Simulation summary

formula & symmetry & functional & result \\
\hline
PtSe$_4$Ta & P2/m, No. 10 & r2SCAN+rVV10 & volume of the unit cell 136.8 Å³; number of atoms in the cell 6; volume per atom 22.80 Å³ \\
Rb2TiBr4Cl2 & I4/mmm & PET-OMAD-S (machine-learned potential) & cell volume 540.1 Å³; number of atoms in the cell 18 \\
Co$_2$Lu & P6$_3$/mmc, No. 194 & r2SCAN meta-GGA & unit cell volume (Z = 4) 177.2 Å³ \\
Be$_2$F$_6$KNa & P1, No. 1 & r2SCAN+rVV10 & unit cell volume 135.1 Å³; number of formula units Z 1 \\
SiTa & Pnma, No. 62 & r2SCAN meta-GGA & volume of the conventional unit cell (32 atoms) 493.4 Å³; volume per atom 15.42 Å³ \\
C$_2$SiTi & P3m1, No. 156 & DFT (PBEsol) & unit cell volume 45.90 Å³; number of atoms in the cell 4 \\
AlAsGa$_4$N$_4$ & I$\bar{4}$m2, No. 119 & r2SCAN-L & unit cell volume 261.9 Å³; number of atoms in the cell 20 \\
Co$_7$Cu & Fm$\bar{3}$m, No. 225 & r2SCAN meta-GGA & cell volume V (Z = 4) 348.6 Å³; volume per atom 10.89 Å³ \\
AgCu$_4$Li$_5$ & Cmmm, No. 65 & DFT-LDA & unit cell volume (Z = 2) 251.8 Å³ \\
AlSb & - & r2SCAN meta-GGA & cell volume (8 atoms) 236.5 Å³ \\
BaPtSb & P-6m2 & DFT (PBE) & unit cell volume (3 atoms) 91.27 Å³ \\
Pd$_{21}$Si$_6$Y$_2$ & Fm$\bar{3}$m, No. 225 & r2SCAN meta-GGA & cell volume V 1791 Å³; number of formula units Z 4; volume per atom 15.44 Å³ \\